Simulation summary

Task: estimate the PBE+D3(BJ) result for a bromine substitutional on sulfur (BrS) in ZrSSe [C2/m] (1 of 12 replaced).
Answer: substitution energy 0.01 eV

Task: estimate the LDA result for In substituting for Ga in GaAl2N3 [Cmc21] (1 in 4) (remark: doubtful: it includes the strain energy of another functional's geometry).
Answer: substitution energy 1.58 eV

Q: What does r²SCAN give for a phosphorus substitutional on carbon (PC) (site 5 of 6) in NbSiC2 [P3m1] (1 of 18 replaced)?
A: The substitution energy is 0.05 eV.

Task: estimate the PET-OMat-S+D3(BJ) (machine-learned potential) result for an arsenic substitutional on sulfur (AsS) (site 2 of 2) in ordered InSe0.5S0.5 [Pm] (1 of 8 replaced).
Answer: substitution energy 1.59 eV

Q: What does LDA give for As substituting for Se in MoSSe [P-6m2] (1 in 8) (remark: doubtful: it includes the strain energy of another functional's geometry)?
A: The substitution energy is 1.58 eV.

Q: What does GGA-PBEsol give for a zirconium substitutional on yttrium (ZrY) in PbFCl-type yttrium oxychloride (1 of 8 replaced) (remark: doubtful: it includes the strain energy of another functional's geometry)?
A: The substitution energy is 2.83 eV.

Task: estimate the PET-OMat-S (machine-learned potential) result for Sn substituting for P (next to 2 Al and 2 In) in InGaAlP3 [Imm2] (1 in 15).
Answer: substitution energy 2.22 eV

Task: estimate the LDA result for a scandium substitutional on lanthanum (ScLa) in Hf2LaKO6 [I-42m] (1 of 4 replaced) (remark: doubtful: it includes the strain energy of another functional's geometry).
Answer: substitution energy 1.00 eV